DFT results

- Ba$_{2}$SrZr$_{3}$O$_{9}$ [P6$_{3}$/mmc]: HSE conventional cell volume (30 atoms) 454.3 Å³